First-principles data

When orthorhombic Rh2O3(001) grown on cubic ZrO2(110) is calculated with r2SCAN+rVV10, the work of separation is 1.75 J m-2, the d_min (film–substrate) is 1.96 Å and the interface dipole Δ is 1.53 eV. We ran r2SCAN+rVV10 on Fm-3m NbC(100) on P212121 Ag2GeO3(001) (remark: this method failed a lab check: work of separation) and found that its work of separation is 1.78 J m-2. We ran r2SCAN+rVV10 on hexagonal GaN(10-10) grown on monoclinic ZnSiO3(100) and found that its work of separation is 2.18 J m-2, its d_min (film–substrate) is 1.89 Å and its interface dipole Δ is 0.291 eV. We ran r2SCAN+rVV10 on cubic RuSi(100) grown on tetragonal Ba2HfS4(001) and found that its work of separation is 1.30 J m-2, its d_min (film–substrate) is 2.39 Å and its interface dipole Δ is 1.41 eV. When the TiN(001) (rock salt type)/Ni(111) interface is calculated with r2SCAN+rVV10, the work of separation is 2.78 J m-2, the adhesion energy Wad (capped at twice the metal's surface energy) is 2.78 J m-2, the contact angle is 83 degrees and the interfacial distance is 2.07 Å. When cubic LaMg(110) grown on cubic BP(110) is calculated with r2SCAN+rVV10 (remark: this method failed a lab check: work of separation), the work of separation is 2.41 J m-2. When Nb(110) on Al2O3(01−12) (corundum structure) is calculated with r2SCAN+rVV10 (remark: this method failed a lab check: a work of adhesion's change between two substrates), the work of separation is 1.92 J m-2, the adhesion energy Wad (capped at twice the metal's surface energy) is 1.92 J m-2 and the contact angle is 103 degrees. We ran r2SCAN+rVV10 on monoclinic TaSe3(10-1) grown on tetragonal SrAu2O4(100) (remark: this method failed a lab check: work of separation) and found that its work of separation is 0.46 J m-2. When cubic Ir(100) grown on B1 LiH(100), coincidence cell 2 is calculated with r2SCAN+rVV10 (remark: this method failed a lab check: work of separation), the work of separation is 3.49 J m-2. When cubic TaC(100) grown on hexagonal Nb2GaC(0001), coincidence cell 2 is calculated with r2SCAN+rVV10, the work of separation is 3.91 J m-2, the d_min (film–substrate) is 2.25 Å and the ΔΦ (TaC relative to Nb2GaC) is -1.14 eV. When BL TiVSe4 is calculated with r2SCAN+rVV10 (remark: this method failed a lab check: work of separation), the work of separation is 0.346 J m-2. We ran r2SCAN+rVV10 on I-42d CuInS2(101) on I-42d ZnGeP2(101), fit 2 and found that its work of separation is 1.19 J m-2, its closest approach of atoms across the junction is 2.18 Å and its interface dipole Δ is 0.22 eV. We ran r2SCAN+rVV10 on enargite-type Cu3PSe4(110) grown on tetragonal MnF2(100) and found that its work of separation is 0.29 J m-2, its d_min (film–substrate) is 2.76 Å and its interface dipole Δ is -0.64 eV. We ran r2SCAN+rVV10 on orthorhombic CaSnO3(010) grown on orthorhombic SrHfO3(010) and found that its work of separation is 3.23 J m-2, its d_min (film–substrate) is 2.04 Å and its interface dipole Δ is 2.05 eV. We ran r2SCAN+rVV10 on Fm-3m Au(111) on P-1 Te3SeO8(001) (remark: this method failed a lab check: work of separation) and found that its work of separation is 0.396 J m-2. When tetragonal CoPt(101) grown on orthorhombic PdSi(011) is calculated with r2SCAN+rVV10, the work of separation is 3.31 J m-2, the d_min (film–substrate) is 2.24 Å and the ΔΦ (CoPt relative to PdSi) is 0.14 eV.